At the r2SCAN+U+rVV10 level, tetragonal Cs$_{3}$CoBr$_{5}$ [#140] shows a Co-site V$_{zz}$ of -0.50 ×10²¹ V/m², an asymmetry parameter of the electric field gradient at Co of 0.00, a magnitude of the Co quadrupole coupling constant of 5.03 MHz and a frequency of the uppermost Co NQR line of 1.08 MHz.
At the DFT-r2SCAN level, tetragonal Li$_{2}$DyZrF$_{8}$ [#82] shows a heat of formation of -3.81 eV atom⁻¹.
According to DFT-HSE06, a S atom occupying a F lattice site (S$_{\mathrm{F}}$) in trigonal BiB$_{2}$O$_{4}$F [#145] has a charge-state transition level (0/−) referenced to the VBM of 2.25 eV and a charge-state transition level (0/−) under the CBM of 3.70 eV.
According to DFT-PBEsol, Li4TiSnN4 [C2/m] has a conduction-band effective mass of 1.15 m₀.